Calculated properties

* As₄Ba₃Ca₃P₂ (P6̄2m): r²SCAN+rVV10 (remark: without LO-TO splitting) highest zone-center phonon 300 cm⁻¹
* Y on Si(110): DFT-r2SCAN interface energy -2.94 J/m²
* Bi₂Ca₄O (I4/mmm), electron carriers: r²SCAN with spin–orbit coupling (remark: The undoped crystal's own electrons and holes change the coefficient by 10 μV/K or more up to 10¹⁸ per cm³ at 900 K, and the second set's often at heavier doping and lower temperature too. Those values hang on the gap, and on giving electrons and holes the same relaxation time. r2SCAN usually makes a gap too narrow. HSE06 gives these bands a gap of 0.87 eV) highest power factor over relaxation time (300 K) 3.8 ×10¹⁰ W/(m K² s), highest power factor over relaxation time (600 K) 14 ×10¹⁰ W/(m K² s), highest power factor over relaxation time (900 K) 28 ×10¹⁰ W/(m K² s)
* CaInMgSr (F4̄3m): DFT-r2SCAN states at the Fermi level per eV per atom of its element (Sr 4d) 0.55, states at the Fermi level per eV per atom of its element (Ca 3d) 0.46, states at the Fermi level per eV per atom of its element (In 5s) 0.019, states at the Fermi level per eV per atom of its element (In 5p) 0.72